According to r2SCAN+rVV10, Cu2MoSe4 (I-42m) has a bulk elastic modulus of 30 GPa.
At the PET-OMat-S (machine-learned potential) level, Cd3Zn2Se2Te3 (Imm2) (+2% biaxial strain in the (010) plane) shows a volume per atom of 31.6 Å3/atom.
According to r2SCAN+rVV10, W(110) on top of Al-ended Ti2AlC(0001) has an ideal work of separation of 4.80 J/m^2, an adhesion work (no more than twice the surface energy of the metal) of 4.80 J/m^2, a Young contact angle θ_Y of 76.9 deg and an equilibrium interface separation d_eq of 2.13 Å.
According to SevenNet-0 (machine-learned potential), ScPdNi4 (F-43m) has a wavenumber of the lowest-lying optical phonon at the Brillouin zone centre (negative if imaginary) of 82.34 cm^-1.